Formula & Symmetry & Case & Method & Remark & Result \\
\hline
double perovskite WCaSr2O6 & P21/c, No. 14 & Li_Ca defect & r2SCAN with HSE06 band edges & - & PL FWHM (300 K, electron capture, initial charge 0) 0.71 eV \\
zirconia (ZrO2) & P42/nmc, No. 137 & Ni_i defect & HSE06 & further charges may be stable & free-to-bound emission linewidth at room temperature (hole capture in charge state +1) 0.74 eV \\
rock-salt calcium sulfide & - & H_i defect & r2SCAN with HSE06 band edges & - & free-to-bound emission linewidth at room temperature (hole capture in charge state -1) 0.52 eV \\
zinc cyanamide (ZnCN2) & I-42d, No. 122 & In_Zn defect & r2SCAN with HSE06 band edges & - & free-to-bound emission linewidth at room temperature (hole capture in charge state -1) 0.67 eV \\